Simulation summary

At the DFT-HSE06 level, Ac4Ni5Hf4Sn3Sb2F10 in P3m1, no. 156 shows a HSE06 Young's modulus of 133 GPa, an elastic shear modulus μ at the HSE06 level of 51 GPa, a K_HSE06 of 111 GPa and a longitudinal acoustic impedance ρv_L of 40.5 MRayl.